Calculated properties

We ran PET-OMat-S (machine-learned potential) on AgLaCaSe3 [P21/m, no. 11] (remark: without LO-TO splitting) and found that its highest-frequency Γ mode without LO–TO splitting is 203 cm^-1.
When B2 AlPt is calculated with DFT (r2SCAN) (remark: without LO-TO splitting), the highest-frequency Γ mode without LO–TO splitting is 223 cm^-1.
We ran PBE0-1/3 on ZrNiF6 [Fm-3m, no. 225] (+1.5% biaxial strain in the (001) plane, other dimensions held) (remark: without LO-TO splitting) and found that its highest-frequency Γ mode without LO–TO splitting is 652 cm^-1.
We ran DFT (r2SCAN) on MgCa2F6 [P-31m] (-1.5% uniaxial strain along [0001]) (remark: without LO-TO splitting) and found that its highest-frequency Γ mode without LO–TO splitting is 440 cm^-1.
We ran MACE-MPA-0 (machine-learned potential) on NiCo2NbSi5 [P3m1, no. 156] (remark: without LO-TO splitting) and found that its highest-frequency Γ mode without LO–TO splitting is 346 cm^-1.
We ran DFT-PBEsol on MnV3Zr2 [R-3m, no. 166] (remark: without LO-TO splitting) and found that its highest-frequency Γ mode without LO–TO splitting is 311 cm^-1.
We ran rVV10 on orthorhombic GeS [Pnma] (-1.6% uniaxial strain along [001]) (remark: without LO-TO splitting) and found that its highest-frequency Γ mode without LO–TO splitting is 306 cm^-1.
When TaHfCrO6 [P42nm, no. 102] is calculated with r2SCAN+U (remark: without LO-TO splitting), the highest-frequency Γ mode without LO–TO splitting is 837 cm^-1.
When LaMgON [Pca21] is calculated with DFT (r2SCAN) (remark: without LO-TO splitting), the highest-frequency Γ mode without LO–TO splitting is 586 cm^-1.
We ran AM05 on InGe [P4/mmm] (remark: without LO-TO splitting) and found that its highest-frequency Γ mode without LO–TO splitting is 131 cm^-1.
We ran r2SCAN+U on Sr2CoInO5 [Cmc21] (remark: without LO-TO splitting) and found that its highest-frequency Γ mode without LO–TO splitting is 706 cm^-1.